## intermetallic Y$_{11}$Ni$_4$In$_9$ (space group Cmmm)
DFT (r2SCAN) results
convex hull distance ΔE$_{hull}$: 0.0 meV/atom
cohesive energy: 4.18 eV atom⁻¹
total DOS at the Fermi energy: 0.52 per eV per atom
γ$_{bare}$: 29.3 mJ/(mol K²)
ρ$_{calc}$: 6.57 g/cm³

## FeCo$_3$B$_2$ (iron cobalt boride) (space group Fmm2)
PBEsol+DMFT results
Sommerfeld coefficient: 88.26 mJ/(mol K²)

## Ba4LaZr3O12 (space group Im-3m)
DFT (r2SCAN) results
convex hull distance ΔE$_{hull}$: 102 meV/atom
cohesive energy: 6.52 eV atom⁻¹
total DOS at the Fermi energy: 0.23 per eV per atom
γ$_{bare}$: 10.6 mJ/(mol K²)
ρ$_{calc}$: 6.00 g/cm³

## TiMn$_2$P$_2$ (titanium manganese phosphide) (space group I4/mmm)
PBEsol+DMFT results
Sommerfeld coefficient: 16.285 mJ/(mol K²)

## SrCo$_6$S$_8$ (strontium cobalt sulfide) (space group R$\bar{3}$)
DFT (r2SCAN) results
convex hull distance ΔE$_{hull}$: 141 meV/atom
cohesive energy: 4.23 eV atom⁻¹
total DOS at the Fermi energy: 0.52 per eV per atom
γ$_{bare}$: 18.3 mJ/(mol K²)
ρ$_{calc}$: 4.76 g/cm³

## cubic Laves phase LaNi$_2$
DFT (r2SCAN) results
constant-volume heat capacity at 50 K: 29.1 J/(mol K)
constant-volume heat capacity at 100 K: 55.5 J/(mol K)
constant-volume heat capacity at 200 K: 69.0 J/(mol K)
constant-volume heat capacity at 298 K: 72.3 J/(mol K)
constant-volume heat capacity at 600 K: 74.1 J/(mol K)
constant-volume heat capacity at 1000 K: 74.7 J/(mol K)
lab value: LaNi2 (phase not stated): heat capacity 77.06 J/(mol K) (298.15 K)

## AgNi$_2$AlTe$_4$ (silver nickel aluminum telluride) (space group I$\bar{4}$2m)
PBEsol+DMFT results
Sommerfeld coefficient: 21.976 mJ/(mol K²)

## V2WSe2S4 (space group P3m1)
r2SCAN+rVV10 results
convex hull distance ΔE$_{hull}$: 76 meV/atom
cohesive energy: 4.89 eV atom⁻¹
total DOS at the Fermi energy: 0.18 per eV per atom
γ$_{bare}$: 3.87 mJ/(mol K²)
ρ$_{calc}$: 5.48 g/cm³
ΔE$_f$ with SOC: -0.880 eV atom⁻¹

## intermetallic W$_3$Ga (space group Pm$\bar{3}$n)
DFT (r2SCAN) results
convex hull distance ΔE$_{hull}$: 71 meV/atom
cohesive energy: 6.64 eV atom⁻¹
total DOS at the Fermi energy: 0.36 per eV per atom
γ$_{bare}$: 3.44 mJ/(mol K²)
ρ$_{calc}$: 16.85 g/cm³
ΔE$_f$ with SOC: 0.061 eV atom⁻¹

## cubic Ni4MnMgGe2 (space group Fd-3m)
r2SCAN, quasi-harmonic to first order, at constant pressure, with the electrons' part, if any results
r2SCAN isobaric heat capacity at room temperature: 196.0 J/(mol K)

## lanthanum zinc titanate (La$_2$ZnTiO$_6$) (space group P2$_1$/c)
DFT (r2SCAN) results
vibrational entropy at 50 K: 17 J/(mol K)
vibrational entropy at 100 K: 60 J/(mol K)
vibrational entropy at 200 K: 151 J/(mol K)
vibrational entropy at 298 K: 226 J/(mol K)
vibrational entropy at 600 K: 381 J/(mol K)
vibrational entropy at 1000 K: 504 J/(mol K)

## rhombohedral Co12DyB6 (space group R-3m)
DFT (r2SCAN) results
convex hull distance ΔE$_{hull}$: 23 meV/atom
total DOS at the Fermi energy: 0.58 per eV per atom
γ$_{bare}$: 26.0 mJ/(mol K²)
ρ$_{calc}$: 8.39 g/cm³
M$_{tot}$ (excl. 4f): 9.56 μB per formula unit